Computed values

Compound  Symmetry  Theory  Result
ZnRhSr$_{2}$  R3m  DFT (PBEsol)  volume of the unit cell (hexagonal axes) 375.4 Å³; number of formula units Z 3; volume per atom 31.29 Å³
Ta3WO6  R3  r²SCAN+D3(BJ)-ATM  cell volume (hexagonal axes) 335.8 Å³; number of formula units Z 3; volume per atom 11.19 Å³
1T-SnS$_{2}$  -  PBE+D3(BJ)  unit-cell volume 67.40 Å³; number of formula units Z 1; volume per atom 22.47 Å³
HfSiS  P4/nmm  DFT-LDA  conventional cell volume (6 atoms) 95.24 Å³; volume per atom 15.87 Å³